{"formula": "Ta7Co6", "sg": "R-3m", "xc": "PBEsol+DMFT", "electronic heat capacity coefficient γ [mJ/(mol K²)]": 38.79}
{"formula": "VCoGe", "sg": "Pnma", "case": "(010) surface, 3.6 Å film", "xc": "PBEsol+DMFT", "electronic heat capacity coefficient γ [mJ/(mol K²)]": 12.576}
{"formula": "Ni2Ga2Si", "sg": "C2/m", "xc": "PBEsol+DMFT", "electronic heat capacity coefficient γ [mJ/(mol K²)]": 2.855}
{"formula": "Ru2CoSn", "sg": "F-43m", "xc": "PBEsol+DMFT", "electronic heat capacity coefficient γ [mJ/(mol K²)]": 112.00}
{"formula": "TiCrN", "sg": "P4/nmm", "xc": "PBEsol+DMFT", "electronic heat capacity coefficient γ [mJ/(mol K²)]": 4.845}
{"formula": "WRh", "sg": "P4/mmm", "xc": "PBEsol+DMFT", "electronic heat capacity coefficient γ [mJ/(mol K²)]": 2.346}
{"formula": "MgTi2Pt3", "sg": "P4/mmm", "xc": "PBEsol+DMFT", "electronic heat capacity coefficient γ [mJ/(mol K²)]": 16.644}
{"formula": "PdSe2", "sg": "P21/c", "xc": "PBEsol+DMFT", "electronic heat capacity coefficient γ [mJ/(mol K²)]": 0.987}
{"formula": "Fe2In3", "sg": "P-3m1", "xc": "PBEsol+DMFT", "electronic heat capacity coefficient γ [mJ/(mol K²)]": 127.35}
{"formula": "CoNi5Al2", "sg": "I4/mmm", "xc": "PBEsol+DMFT", "electronic heat capacity coefficient γ [mJ/(mol K²)]": 67.200}
{"formula": "CoPt2Pd2", "sg": "I4mm", "case": "cell parameters taken from CoPt2Ni2", "xc": "PBEsol+DMFT", "electronic heat capacity coefficient γ [mJ/(mol K²)]": 38.765}
{"formula": "HoFe2B2(100) surface", "sg": "I4/mmm", "case": "film 3.6 angstroms in thickness", "xc": "PBEsol+DMFT", "electronic heat capacity coefficient γ [mJ/(mol K²)]": 79.35}
{"formula": "CaTi2N3", "sg": "Immm", "xc": "PBEsol+DMFT", "electronic heat capacity coefficient γ [mJ/(mol K²)]": 9.666}
{"formula": "NbW3(110) surface", "sg": "Fm-3m", "case": "film 4.5 angstroms in thickness", "xc": "PBEsol+DMFT", "electronic heat capacity coefficient γ [mJ/(mol K²)]": 8.356}
{"formula": "V5Te2", "sg": "I4/mmm", "case": "cell parameters taken from V5Se2", "xc": "PBEsol+DMFT", "electronic heat capacity coefficient γ [mJ/(mol K²)]": 21.350}
{"formula": "ReFeB2", "sg": "Amm2", "case": "cell parameters taken from MnFeB2", "xc": "PBEsol+DMFT", "electronic heat capacity coefficient γ [mJ/(mol K²)]": 15.240}